{"compound": "CdHg3Te3Se", "space_group": "Cm", "method": "PET-OMat-S (machine-learned potential)", "volume of the unit cell (16 atoms) [Å³]": 563.1}
{"compound": "Sc6Ag5AuAl6", "space_group": "P3", "method": "HISS", "volume of the unit cell [Å³]": 335.2, "number of formula units Z": 1, "volume per atom [Å³]": 18.62}
{"compound": "ordered AgGa0.5Al0.5O2", "space_group": "P-3m1", "method": "r²SCAN", "volume of the unit cell [Å³]": 92.00, "number of atoms in the cell": 8, "volume per atom [Å³]": 11.50}
{"compound": "PtSi3P4", "space_group": "I-42m", "method": "r²SCAN", "volume of the unit cell (16 atoms) [Å³]": 291.7, "volume per atom [Å³]": 18.23}